Computed values

formula & space group & functional & conventional cell volume (6 atoms) [Å³] \\
\hline
Sr2Zn3Al & No. 187 & r²SCAN & 153.1 \\